First-principles data

We ran hybrid DFT (HSE06) on the (101) surface of BaS3 [P-421m] (ending in S over Ba, from the bulk band edges) and found that its valence band maximum below the vacuum level is 5.08 eV.
When potassium calcium iodide (K2CaI4) [Pbam] is calculated with r2SCAN+rVV10, the E_above_hull is 6 meV atom⁻¹, the E_coh per atom is 3.17 eV per atom, the mass density is 3.55 g/cm3 and the ΔHf (incl. SOC) is -1.746 eV per atom.